DFT results

Q: What does PET-MAD-S 1.6 (machine-learned potential) give for MgZn$_3$Se$_4$ (space group P-43m)?
A: The cell volume V is 188.6 Å³, the number of formula units Z is 1 and the volume per atom is 23.57 Å³.

Q: What does PBEsol give for Ta$_2$Rh$_2$In (space group I4/mmm)?
A: The volume of the unit cell is 166.1 Å³, the number of formula units Z is 2 and the volume per atom is 16.61 Å³.

Q: What does r2SCAN+D4 give for La$_2$Si$_2$O$_7$ (lanthanum disilicate) (space group C2/m)?
A: The unit-cell volume is 320.9 Å³ and the number of formula units Z is 2.

Q: What does r2SCAN+rVV10 give for rock-salt cesium hydride?
A: The unit-cell volume (Z = 4) is 248.4 Å³.

Q: What does r2SCAN give for LaMg$_3$NiIn (space group Cmcm)?
A: The cell volume (Z = 4) is 542.2 Å³ and the volume per atom is 22.59 Å³.

Q: What does PBEsol give for Si5C3 (space group P-43m)?
A: The unit cell volume (8 atoms) is 100.1 Å³ and the volume per atom is 12.51 Å³.

Q: What does optB86b-vdW give for Ti$_2$PTe$_2$ (space group R-3m)?
A: The volume of the conventional unit cell (hexagonal axes, 15 atoms) is 325.2 Å³.

Q: What does vdW-DF-cx give for NbSiCSn (space group Pmm2)?
A: The unit-cell volume is 67.98 Å³ and the number of atoms in the cell is 4.

Task: estimate the MACE-MPA-0 (machine-learned potential) result for WNbCSi (space group R3m).
Answer: volume of the conventional unit cell (hexagonal axes) 160.8 Å³, number of formula units Z 3 and volume per atom 13.40 Å³

Q: What does r2SCAN give for Tl$_2$CrF$_6$ (space group P-3m1)?
A: The unit cell volume is 141.5 Å³ and the number of atoms in the cell is 9.

Q: What does r2SCAN give for TiGe$_2$ (titanium digermanide) (space group Immm)?
A: The volume of the conventional unit cell is 95.85 Å³ and the number of atoms in the cell is 6.

Q: What does PBEsol give for cinnabar cadmium telluride?
A: The unit cell volume (Z = 3) is 182.2 Å³ and the volume per atom is 30.36 Å³.

Q: What does PBEsol give for W2VN3 (space group P-6)?
A: The volume of the conventional unit cell is 61.20 Å³ and the number of formula units Z is 1.

Q: What does r2SCAN give for RaBiO3 (space group R-3)?
A: The cell volume V (hexagonal axes, Z = 6) is 513.3 Å³.

Task: estimate the r2SCAN+rVV10 result for BaSbF$_5$ (space group Pbcm).
Answer: unit cell volume 474.6 Å³ and number of atoms in the cell 28

Q: What does r2SCAN give for Zr$_5$CuIn$_3$ (space group P-62m)?
A: The volume of the conventional unit cell (18 atoms) is 386.5 Å³.